[r2SCAN] monoclinic Y6GeP2S3 in C2/m: E_above_hull = 11 meV atom⁻¹, cohesive energy per atom = 5.69 eV per atom, N(EF) = 0.25 per eV per atom, band value of the electronic specific heat coefficient = 7.1 mJ/(mol K²), mass density = 4.68 g/cm^3